crystal & space group & functional & remark & result \\
\hline
trigonal ZnC2 & P-3m1, No. 164 & DFT-LDA & - & conventional cell volume 96.57 Å³; number of atoms in the cell 9 \\
hexagonal NdNiSb & P63/mmc, No. 194 & DFT (r2SCAN) & - & conventional cell volume 136.3 Å³; number of formula units Z 2; volume per atom 22.72 Å³ \\
tetragonal TaNbSe8 & P422, No. 89 & MACE-MPA-0 (machine-learned potential) & - & conventional cell volume (10 atoms) 230.7 Å³; volume per atom 23.07 Å³ \\
tetragonal LaMg2Ag2 & I4/mmm, No. 139 & DFT (r2SCAN) & - & conventional cell volume 239.0 Å³; number of formula units Z 2; volume per atom 23.90 Å³ \\
BiCu & P63/mmc & PW91 & - & conventional cell volume (4 atoms) 87.58 Å³; volume per atom 21.89 Å³ \\
CdMg2Zn2Se5 & R3m & DFT (r2SCAN) & - & conventional cell volume (hexagonal axes, 30 atoms) 759.4 Å³; volume per atom 25.31 Å³ \\
cubic PbSrBiSbO6 & F-43m, No. 216 & MS-PBEl & - & conventional cell volume (40 atoms) 623.7 Å³ \\
Cu3Ag & P4/nmm & BEEF-vdW & - & conventional cell volume 111.8 Å³; number of atoms in the cell 8; volume per atom 13.97 Å³ \\
orthorhombic Li2VI3F & Immm, No. 71 & DFT (PBEsol) & - & conventional cell volume 352.8 Å³; number of formula units Z 2 \\
trigonal SiGe8C7 & P3m1, No. 156 & r2SCAN+rVV10 & - & conventional cell volume (Z = 1) 218.9 Å³; volume per atom 13.68 Å³ \\
trigonal YbZrOs4 & P-3m1, No. 164 & DFT (r2SCAN) & - & conventional cell volume 204.8 Å³; number of formula units Z 2; volume per atom 17.07 Å³ \\
wurtzite CdS & - & AM05 & - & conventional cell volume 99.81 Å³; number of formula units Z 2 \\
tetragonal Tl2TeBr6 & P4/mnc, No. 128 & r2SCAN+rVV10 & - & conventional cell volume (Z = 2) 582.3 Å³ \\
rhombohedral V2O3 & R-3, No. 148 & DFT (r2SCAN) & doubtful: it relaxed to a cell whose proportions differ from the given one's by over 8% & conventional cell volume (hexagonal axes) 315.6 Å³; number of formula units Z 6 \\
monoclinic In2Si2O7 & C2/m, No. 12 & PET-OMAD-S (machine-learned potential) & - & conventional cell volume 265.1 Å³; number of formula units Z 2 \\
trigonal Ba3Cu2Zn2Sb4 & P-3m1, No. 164 & r2SCAN+rVV10 & - & conventional cell volume 315.1 Å³; number of formula units Z 1; volume per atom 28.65 Å³ \\
orthorhombic Ba3TiNb2O10 & Cmcm, No. 63 & DFT (r2SCAN) & - & conventional cell volume 910.7 Å³; number of atoms in the cell 64; volume per atom 14.23 Å³ \\
tetragonal CaWO4 & - & PET-OMAD-S (machine-learned potential) & - & conventional cell volume (Z = 4) 307.3 Å³; volume per atom 12.81 Å³ \\
tetragonal LiHg2InTe4 & I-4, No. 82 & DFT (r2SCAN) & - & conventional cell volume 547.2 Å³; number of formula units Z 2 \\
monoclinic TiTaAl6 & C2/m, No. 12 & optB88-vdW & - & conventional cell volume 255.6 Å³; number of atoms in the cell 16 \\
orthorhombic Sr2Pt5Cu5 & Pmmm, No. 47 & DFT (r2SCAN) & - & conventional cell volume 204.2 Å³; number of formula units Z 1 \\
orthorhombic RbKMg2BiSb & Imm2, No. 44 & WC & - & conventional cell volume 805.8 Å³; number of formula units Z 4 \\
cubic K3TaS4 & I-43m, No. 217 & DFT-LDA & - & conventional cell volume 419.3 Å³; number of atoms in the cell 16 \\
tetragonal ThPtSi3 & I4mm, No. 107 & DFT (PBEsol) & - & conventional cell volume (Z = 2) 175.0 Å³ \\
monoclinic ZrTi3C2 & Pm, No. 6 & PET-OMat-S (machine-learned potential) & - & conventional cell volume 86.05 Å³; number of atoms in the cell 6 \\
orthorhombic LiYGe & Pnma, No. 62 & DFT (r2SCAN) & - & conventional cell volume (12 atoms) 242.3 Å³ \\
orthorhombic Mg15ZrSi16O48 & Cmm2, No. 35 & DFT (r2SCAN) & - & conventional cell volume 1322 Å³; number of formula units Z 2 \\
SrCaMg2Hg4Al4 & C2/m & PET-MAD-S 1.6 (machine-learned potential) & - & conventional cell volume 536.4 Å³; number of formula units Z 2 \\
delafossite YCuO2 & R-3m, No. 166 & DFT (PBEsol) & - & conventional cell volume (hexagonal axes) 180.5 Å³; number of atoms in the cell 12 \\
rock-salt MgSe & Fm-3m, No. 225 & PET-OMAD-S (machine-learned potential) & - & conventional cell volume (8 atoms) 161.6 Å³; volume per atom 20.20 Å³ \\
hexagonal Mn2Ni3Ga3 & P63/mcm, No. 193 & DFT (r2SCAN) & - & conventional cell volume 213.6 Å³; number of formula units Z 2; volume per atom 13.35 Å³ \\
Y2Mo3Si4 & P21/c & DFT (r2SCAN) & - & conventional cell volume (18 atoms) 301.9 Å³; volume per atom 16.77 Å³ \\